Calculated properties

According to r²SCAN+U, Li₁₅CuNi₄(PO₄)₈ (P1, triclinic) has a unit cell volume of 640.8 Å³ and a number of atoms in the cell of 60.